tetragonal Fe₂SrP₂(103) slab (space group I4/mmm), Fe termination above P | DFT (r2SCAN) | surface energy 0.89 J/m²
AgAlTe2 (space group I-42d), (110) surface | DFT (r2SCAN) | surface energy 0.32 J/m²